DFT results

At the r²SCAN level, 15R-zinc sulfide shows an rms vibrational amplitude of zinc along a single axis at T = 298 K of 0.102 angstrom and an rms vibrational amplitude of sulfur along a single axis at T = 298 K of 0.089 angstrom. According to r²SCAN, tetragonal ScNi4As2 in No. 136 has an rms vibrational amplitude of scandium along a single axis at T = 298 K of 0.084 angstrom, an rms vibrational amplitude of nickel along a single axis at T = 298 K of 0.079 angstrom and an rms vibrational amplitude of arsenic along a single axis at T = 298 K of 0.072 angstrom.